Simulation summary

Formula  Symmetry  System  Functional  Remark  Result
neptunium antimonide  Fm-3m  -  r²SCAN+rVV10  -  states at Fermi level with spin-orbit coupling 0.19 per eV per atom
AgAs0.75In0.25Se2  R-3m  random-alloy phase  r2SCAN  The cell didn't keep the structure that is given, since it was strained by 4%, so its values are those of a distorted form  mean lengths of the given structures bonds (In–Se) 2.82 Å; mean lengths of the given structures bonds (As–Se) 2.87 Å
Sc2NiSi2  P4/mbm  -  r2SCAN  -  plasma frequency 2.22 eV; rms Fermi velocity 2.70 ×10⁵ m/s; resistivity times mean free path 28.2 ×10⁻¹⁶ Ω m²; lowest plasma frequency 2.00 eV; highest plasma frequency 2.61 eV; resistivity times mean free path along best axis 20.7 ×10⁻¹⁶ Ω m²
Ba2SiSe5  Cm  -  r²SCAN and r²SCAN+rVV10  signs depend on the cell's orientation  electrons' part of the Pockels coefficient (r33) -4.75 pm/V; electrons' part of the Pockels coefficient (r11) 2.31 pm/V; electrons' part of the Pockels coefficient (r21) 2.82 pm/V; electrons' part of the Pockels coefficient (r62) 2.95 pm/V; electrons' part of the Pockels coefficient (r13) 1.37 pm/V; electrons' part of the Pockels coefficient (r42) 0.09 pm/V